Computed values

r2SCAN run on LaNb3O6 (space group R32) finished: unit cell volume (hexagonal axes) = 408.6 Å³, number of formula units Z = 3
r2SCAN run on BaCaF4 (space group Cmc2_1) finished: unit-cell volume = 422.4 Å³, number of formula units Z = 4